Q: What does DFT-HSE06 give for the Be-Mg pair (Be(Ga)–Mg(Ga)) in β-Ga2O3 [C2/m]?
A: The binding energy (positive if they attract) (Be_Ga(0) + Mg_Ga(0) → Be_Ga–Mg_Ga(0)) is 0.70 eV, the binding energy (positive if they attract) (Be_Ga(0) + Mg_Ga(-1) → Be_Ga–Mg_Ga(-1)) is 0.05 eV and the binding energy (positive if they attract) (Be_Ga(-1) + Mg_Ga(-1) → Be_Ga–Mg_Ga(-2)) is -0.37 eV.